| Formula | Symmetry | Method | Mean Bader effective charge QB of Y [e] | Mean Bader effective charge QB of Fe [e] |
|---|---|---|---|---|
| Y3Fe | Cmcm | r2SCAN | 0.82 | -2.45 |